Calculated properties

LuAG garnet by r²SCAN => separation between the self-trapped electron level and the bottom of the conduction band 1.20 eV, self-trapping energy E_ST for electrons 0.24 eV
zinc tungstate in P2/c by r²SCAN => separation between the self-trapped electron level and the bottom of the conduction band 0.68 eV, self-trapping energy E_ST for electrons 0.10 eV, W-centered electron polaron level depth 0.68 eV